Crystal	Space group	Functional	Remark	Total magnetization [μB per formula unit]
tetragonal CoFe₂	I4/mmm, No. 139	HISS	-	7.95
Zr2TaNb6Pb	P4/mmm	r²SCAN	-	0.00
NaCuCo2O4	P-3m1	r2SCAN+U	-	0.00
rhombohedral AcSe₂Y	R-3m, No. 166	r²SCAN	-	0.00
NaPbLaRh6B7N7Te12	P3	r2SCAN+rVV10	-	0.00
monoclinic O₄Rb₃Ta	Cm, No. 8	r2SCAN+rVV10	-	0.00
cubic FeRu₂Sn	Fm-3m, No. 225	r2SCAN+rVV10	-	4.34
tetragonal Ba₄C₂CuNaO₁₀	I-42m, No. 121	r²SCAN	-	0.00
cubic Fe₂Mo₄N	Fd-3m, No. 227	r²SCAN	-	4.26
monoclinic BGaO₆Sc₂	P2₁/m, No. 11	GGA-PBEsol	-	0.00
rhombohedral HfN₅Sc₄	R-3m, No. 166	r²SCAN	-	0.00
orthorhombic CuHf₄Si₃	Pmm2, No. 25	r2SCAN+rVV10	-	0.00
tetragonal FeH₄Rb₂	I4/mmm, No. 139	HSE12s	another spin order may be lower	2.00
hexagonal B₃CV₁₆Y₄	P-6m2, No. 187	GGA-PBE	-	0.00
C15 ZrCo2	Fd-3m	RPBE	-	1.15
W4Mn	I4/m	r2SCAN+rVV10	other calculations of this phase find no net moment	1.98
cubic F₆In₂MnZn	Fm-3m, No. 225	HSE	other calculations of this phase find no net moment	5.0
K2NaUBr6	Fm-3m	SOGGA	another spin order may be lower	2.98
monoclinic F₂K₂O₅V₂	C2/c, No. 15	r²SCAN	-	0.00
Ti2Mn2Ir2AlGe	P-4m2	optB86b-vdW	another spin order may be lower	0.73
orthorhombic AlSc	Pbcm, No. 57	r²SCAN	-	0.23
hexagonal AuSnU	P6₃/mmc, No. 194	r²SCAN	other calculations of this phase find no net moment	3.11
hexagonal Sc₆Y₂Zr	P6/mmm, No. 191	r²SCAN	-	0.00
tetragonal O₅Ti₄	I4/m, No. 87	r²SCAN	-	0.00
Heusler AlCu₂Zr	-	r²SCAN	-	0.00
rhombohedral B₃InO₆	R-3, No. 148	r²SCAN	-	0.00
trigonal Ag₆Cr₂F₁₈Ge	P321, No. 150	r²SCAN	another spin order may be lower	4.00
orthorhombic N₂SiSr	P2₁2₁2₁, No. 19	r²SCAN	-	0.00
rhombohedral Fe₉ScZr₂	R-3m, No. 166	r²SCAN	-	18.17
cubic F₆Hg₂Ni₂S	Fd-3m, No. 227	r2SCAN+U	-	0.00
tetragonal Bi₄La₂Zn	P-4m2, No. 115	r2SCAN+rVV10	-	0.00
tetragonal OsRb₃S₄	I4/mmm, No. 139	LDA	-	0.00